Simulation summary

crystal & symmetry & system & functional & calculated band gap [eV] \\
\hline
SrPdO3 & P63/mmc & on the lattice of SrNiO3 & HSE06 & 2.83 \\